Simulation summary

r2SCAN+rVV10 gives C₁₀H₈Cl₂MnN₂ in Pban, No. 50 a mean Bader atomic volume of nitrogen of 13.3 Å3, a mean Bader atomic volume of hydrogen of 5.9 Å3, a mean Bader atomic volume of manganese of 10.8 Å3, a mean Bader atomic volume of carbon of 10.5 Å3 and a mean Bader atomic volume of chlorine of 29.5 Å3.
r2SCAN meta-GGA gives Co₂La₂Cl in P6̄m2, No. 187 a mean Bader atomic volume of lanthanum of 25.0 Å3, a mean Bader atomic volume of cobalt of 19.0 Å3 and a mean Bader atomic volume of chlorine of 30.8 Å3.
r2SCAN+rVV10 predicts that Bi₂In₃Ba₂ in C2/m, No. 12 has a mean Bader atomic volume of barium of 30.3 Å3, a mean Bader atomic volume of indium of 31.5 Å3 and a mean Bader atomic volume of bismuth of 45.0 Å3.
r2SCAN meta-GGA gives YbNaF₄ in P1, No. 1 a mean Bader atomic volume of sodium of 8.1 Å3, a mean Bader atomic volume of ytterbium of 11.2 Å3 and a mean Bader atomic volume of fluorine of 12.7 Å3.